Crystal, Functional, Remark, Result
amorphous N₀.₄₉Si₀.₄₆B₀.₀₅ (ρ = 2.811 g/cm³), r2SCAN+rVV10, a learned potential made the glass, Young's modulus of elasticity 223 GPa; mean coordination number ⟨r⟩ 3.57; average bond length d_avg 1.836 Å; ΔE_form -0.819 eV/atom; hydrostatic pressure P -3.0 GPa
"amorphous Si–C–N–H (35 at.% Si, 24 at.% C, 12 at.% N and 29 at.% H, ρ = 2.510 g/cm³)", r2SCAN+rVV10, a learned potential made the glass, Young's modulus of elasticity 194.834 GPa; average bond length d_avg 1.853 Å; ΔE_form -0.228 eV/atom; hydrostatic pressure P 0.735 GPa
rutile NbO₂, r2SCAN, -, Young's modulus of elasticity 268 GPa
amorphous Si₀.₉₄N₀.₀₆ (ρ = 2.257 g/cm³), r2SCAN+rVV10, a learned potential made the glass, Young's modulus of elasticity 115 GPa; average bond length d_avg 2.317 Å; ΔE_form 0.175 eV/atom; hydrostatic pressure P -2.0 GPa